1. F9Rb5Th in Cmc21, No. 36: r2SCAN electrons per atom (filled shells, F 2p) 5.7, band centre from the valence band top (filled shells, F 2p) -1.19 eV
2. Ag3AuTeSe in R3: PET-MAD-S 1.6 (machine-learned potential) formation energy -0.08 eV/atom
3. AsNbNi in Pnma, No. 62: r2SCAN shear modulus 79 GPa, Young's modulus 209 GPa
4. CuKS3Th in Cmcm, No. 63, electrons: HSE06+SOC Seebeck coefficient at 600 K (doping 1e+18 per cm³) -580 μV/K, Seebeck coefficient at 600 K (doping 1e+19 per cm³) -383 μV/K, Seebeck coefficient at 600 K (doping 1e+20 per cm³) -194 μV/K, Seebeck coefficient at 600 K (doping 1e+21 per cm³) -65 μV/K
5. GdCr2Si2 in I4/mmm: r2SCAN mean interband ε2 from 800 to 2500 nm 18
6. rhombohedral Br3Cr, 600 K: r²SCAN+U+rVV10 lattice thermal conductivity within one 100 nm grain (a) 2.2 W/(m K), lattice thermal conductivity within one 100 nm grain (b) 2.2 W/(m K), lattice thermal conductivity within one 100 nm grain (c) 0.34 W/(m K)
7. CrNO2Ti in Cc, No. 9, temperature: 300: r2SCAN (remark: without scattering by spins) lattice thermal conductivity in its best direction at 300 K by the Boltzmann equation in r2SCAN 20.37 W/(m K), mean lattice thermal conductivity with one isotope of each element at 300 K by the Boltzmann equation in r2SCAN 19.51 W/(m K), lattice thermal conductivity along a at 300 K by the Boltzmann equation in r2SCAN 19.53 W/(m K), lattice thermal conductivity along b at 300 K by the Boltzmann equation in r2SCAN 18.66 W/(m K), lattice thermal conductivity along c at 300 K by the Boltzmann equation in r2SCAN 19.13 W/(m K)
8. Co6Ge6U in P6/mmm, No. 191: r2SCAN electrons per atom (filled shells, U 6d) 3.3, band centre from the Fermi level (filled shells, U 6d) -4.37 eV, electrons per atom (filled shells, U 5f) 3.0, band centre from the Fermi level (filled shells, U 5f) -1.16 eV, electrons per atom (filled shells, Co 3d) 8.0, band centre from the Fermi level (filled shells, Co 3d) -1.86 eV